Computed values

Ca3Zn4Ge4 (space group Immm)
functional: DFT (r2SCAN)
CIELAB lightness: 79
CIELAB red-green coordinate a*: 0.00
colour coordinate b*: -4
chroma C*: 4

rhombohedral Tl3Ce3PuS8 (space group R-3m)
functional: r²SCAN+rVV10
theoretical band gap with SOC: 0.00 eV